## In0.6875Al0.3125P/In0.625Al0.375As heterostructure, strained to InP (001)
HSE06 + spin-orbit coupling results
barrier height for electrons going from In0.6875Al0.3125P to In0.625Al0.375As: -0.369 eV
barrier height for holes going from In0.6875Al0.3125P to In0.625Al0.375As: -0.317 eV
calculated bandgap of In0.6875Al0.3125P: 1.835 eV
calculated bandgap of In0.625Al0.375As: 1.149 eV

## GaAs0.4375Sb0.5625/Al0.625Ga0.375As0.5Sb0.5 heterostructure, strained to InP (001)
HSE06 + spin-orbit coupling results
barrier height for electrons going from GaAs0.4375Sb0.5625 to Al0.625Ga0.375As0.5Sb0.5: 0.505 eV
barrier height for holes going from GaAs0.4375Sb0.5625 to Al0.625Ga0.375As0.5Sb0.5: 0.360 eV
calculated bandgap of GaAs0.4375Sb0.5625: 0.693 eV
calculated bandgap of Al0.625Ga0.375As0.5Sb0.5: 1.56 eV

## potassium niobate/Sr0.5Ca0.5HfO3 heterostructure, strained to CaZrO3 (001)
a dielectric-dependent hybrid + spin-orbit coupling results
remark: this method failed a lab check: barrier for electrons
barrier height for electrons going from KNbO3 to Sr0.5Ca0.5HfO3: 3.10 eV

## indium phosphide/In0.375Al0.5Ga0.125As heterostructure, strained to InP (001)
HSE06 + spin-orbit coupling results
barrier height for electrons going from InP to In0.375Al0.5Ga0.125As: 0.220 eV
barrier height for holes going from InP to In0.375Al0.5Ga0.125As: -0.229 eV
calculated bandgap of InP: 1.384 eV
calculated bandgap of In0.375Al0.5Ga0.125As: 1.375 eV

## In0.8125Ga0.1875P/Al0.4375Ga0.5625As0.4375P0.5625 heterostructure, strained to GaAs (001)
HSE06 + spin-orbit coupling results
barrier height for electrons going from In0.8125Ga0.1875P to Al0.4375Ga0.5625As0.4375P0.5625: 0.216 eV
barrier height for holes going from In0.8125Ga0.1875P to Al0.4375Ga0.5625As0.4375P0.5625: 0.060 eV
calculated bandgap of In0.8125Ga0.1875P: 1.564 eV
calculated bandgap of Al0.4375Ga0.5625As0.4375P0.5625: 1.841 eV

## cadmium selenide/CdS0.375Se0.375Te0.25 heterostructure, strained to GaSb (001)
HSE06 + spin-orbit coupling results
barrier height for electrons going from CdSe to CdS0.375Se0.375Te0.25: 0.119 eV
barrier height for holes going from CdSe to CdS0.375Se0.375Te0.25: -0.202 eV
calculated bandgap of CdSe: 1.388 eV
calculated bandgap of CdS0.375Se0.375Te0.25: 1.305 eV

## GaAs0.8125Sb0.1875/aluminum arsenide heterostructure, strained to GaAs (001)
HSE06 + spin-orbit coupling results
barrier height for electrons going from GaAs0.8125Sb0.1875 to AlAs: 0.0790 eV
barrier height for holes going from GaAs0.8125Sb0.1875 to AlAs: 0.903 eV
calculated bandgap of GaAs0.8125Sb0.1875: 0.989 eV
calculated bandgap of AlAs: 1.97 eV

## In0.375Ga0.625As0.4375Sb0.5625/In0.1875Al0.8125As0.25Sb0.75 heterostructure, strained to InAs (001)
HSE06 + spin-orbit coupling results
barrier height for electrons going from In0.375Ga0.625As0.4375Sb0.5625 to In0.1875Al0.8125As0.25Sb0.75: 0.882 eV
barrier height for holes going from In0.375Ga0.625As0.4375Sb0.5625 to In0.1875Al0.8125As0.25Sb0.75: 0.256 eV
calculated bandgap of In0.375Ga0.625As0.4375Sb0.5625: 0.323 eV
calculated bandgap of In0.1875Al0.8125As0.25Sb0.75: 1.46 eV

## Ba0.5Pb0.5TiO3/silver niobate heterostructure, strained to SrTiO3 (001)
a dielectric-dependent hybrid + spin-orbit coupling results
remark: this method failed a lab check: barrier for electrons
barrier height for electrons going from Ba0.5Pb0.5TiO3 to AgNbO3: -0.494 eV

## In0.5625Ga0.4375As/Al0.125Ga0.875As0.1875Sb0.8125 heterostructure, strained to InP (001)
HSE06 + spin-orbit coupling results
barrier height for electrons going from In0.5625Ga0.4375As to Al0.125Ga0.875As0.1875Sb0.8125: 0.816 eV
barrier height for holes going from In0.5625Ga0.4375As to Al0.125Ga0.875As0.1875Sb0.8125: -0.613 eV
calculated bandgap of In0.5625Ga0.4375As: 0.601 eV
calculated bandgap of Al0.125Ga0.875As0.1875Sb0.8125: 0.803 eV

## In0.6875Ga0.3125As0.625Sb0.375/gallium antimonide heterostructure, strained to InAs (001)
HSE06 + spin-orbit coupling results
barrier height for electrons going from In0.6875Ga0.3125As0.625Sb0.375 to GaSb: 0.708 eV
barrier height for holes going from In0.6875Ga0.3125As0.625Sb0.375 to GaSb: -0.258 eV
calculated bandgap of In0.6875Ga0.3125As0.625Sb0.375: 0.161 eV
calculated bandgap of GaSb: 0.610 eV

## ZnSe0.1875Te0.8125/Zn0.8125Cd0.1875S0.125Te0.875 on GaSb(001)
HSE06 + spin-orbit coupling results
barrier height for electrons going from ZnSe0.1875Te0.8125 to Zn0.8125Cd0.1875S0.125Te0.875: -0.045 eV
barrier height for holes going from ZnSe0.1875Te0.8125 to Zn0.8125Cd0.1875S0.125Te0.875: -0.007 eV
calculated bandgap of ZnSe0.1875Te0.8125: 1.754 eV
calculated bandgap of Zn0.8125Cd0.1875S0.125Te0.875: 1.702 eV

## lanthanum scandate/KTa0.25Sb0.75O3 heterostructure, strained to KSbO3 (001)
a dielectric-dependent hybrid + spin-orbit coupling results
remark: this method failed a lab check: barrier for electrons
barrier height for electrons going from LaScO3 to KTa0.25Sb0.75O3: -3.800 eV

## gallium arsenide/In0.1875Al0.5Ga0.3125As0.4375P0.5625 heterostructure, strained to GaAs (001)
HSE06 + spin-orbit coupling results
barrier height for electrons going from GaAs to In0.1875Al0.5Ga0.3125As0.4375P0.5625: 0.172 eV
barrier height for holes going from GaAs to In0.1875Al0.5Ga0.3125As0.4375P0.5625: 0.514 eV
calculated bandgap of GaAs: 1.304 eV
calculated bandgap of In0.1875Al0.5Ga0.3125As0.4375P0.5625: 1.991 eV

## germanium/In0.125Ga0.875As0.5625P0.4375 heterostructure, strained to GaAs (110)
HSE06 + spin-orbit coupling results
remark: this method failed a lab check: barrier for electrons
barrier height for electrons going from Ge to In0.125Ga0.875As0.5625P0.4375: 0.093 eV

## In0.3125Al0.5625Ga0.125As/In0.625Ga0.375As0.875P0.125 heterostructure, strained to AlAs0.6875Sb0.3125 (001)
HSE06 + spin-orbit coupling results
barrier height for electrons going from In0.3125Al0.5625Ga0.125As to In0.625Ga0.375As0.875P0.125: -0.643 eV
barrier height for holes going from In0.3125Al0.5625Ga0.125As to In0.625Ga0.375As0.875P0.125: -0.283 eV
calculated bandgap of In0.3125Al0.5625Ga0.125As: 1.607 eV
calculated bandgap of In0.625Ga0.375As0.875P0.125: 0.681 eV

## K0.5Na0.5Nb0.75Sb0.25O3/CaSnO3 on BiAl0.25Sc0.75O3(001)
a dielectric-dependent hybrid + spin-orbit coupling results
remark: this method failed a lab check: barrier for electrons
barrier height for electrons going from K0.5Na0.5Nb0.75Sb0.25O3 to CaSnO3: 0.962 eV

## Ba0.5Sr0.5Hf0.5Sn0.5O3/strontium zirconate heterostructure, strained to SrZrO3 (001)
a dielectric-dependent hybrid + spin-orbit coupling results
remark: this method failed a lab check: barrier for electrons
barrier height for electrons going from Ba0.5Sr0.5Hf0.5Sn0.5O3 to SrZrO3: -0.625 eV

## GaAs0.5625Sb0.4375/In0.375Al0.625As heterostructure, strained to InP (001)
HSE06 + spin-orbit coupling results
barrier height for electrons going from GaAs0.5625Sb0.4375 to In0.375Al0.625As: 0.251 eV
barrier height for holes going from GaAs0.5625Sb0.4375 to In0.375Al0.625As: 0.669 eV
calculated bandgap of GaAs0.5625Sb0.4375: 0.690 eV
calculated bandgap of In0.375Al0.625As: 1.611 eV

## zinc oxide/Mg0.125Zn0.875O heterostructure, strained to Al0.1875Ga0.8125N (10−10)
HSE06 + spin-orbit coupling results
barrier height for electrons going from ZnO to Mg0.125Zn0.875O: 0.150 eV
calculated bandgap of ZnO: 2.482 eV
calculated bandgap of Mg0.125Zn0.875O: 2.749 eV

## Al0.5625Ga0.4375P/In0.0625Ga0.9375P heterostructure, strained to GaP (001)
HSE06 + spin-orbit coupling results
barrier height for electrons going from Al0.5625Ga0.4375P to In0.0625Ga0.9375P: 0.316 eV
barrier height for holes going from Al0.5625Ga0.4375P to In0.0625Ga0.9375P: -0.366 eV
calculated bandgap of Al0.5625Ga0.4375P: 2.211 eV
calculated bandgap of In0.0625Ga0.9375P: 2.161 eV